Simulation summary

When Tl2Sn2S5 [C2/c] is calculated with r2SCAN+rVV10, the cell volume V (Z = 4) is 934.6 Å³ and the volume per atom is 25.96 Å³.
We ran PBEsol on LaOsH6 [R-3m] and found that its cell volume V (hexagonal axes) is 211.7 Å³ and its number of atoms in the cell is 24.
When Al5BAs6 [P3m1] is calculated with PBEsol, the unit cell volume is 256.9 Å³, the number of atoms in the cell is 12 and the volume per atom is 21.41 Å³.
We ran PET-OMat-S (machine-learned potential) on Mn2PdPtTe8 [C2/m] and found that its unit-cell volume (Z = 2) is 619.5 Å³ and its volume per atom is 25.81 Å³.